DFT results

CrPd8 (I4/mmm) by DFT (r2SCAN) => B$_{0}$ 178 GPa
W2B3 (Imm2) by DFT (r2SCAN) => B$_{0}$ 342 GPa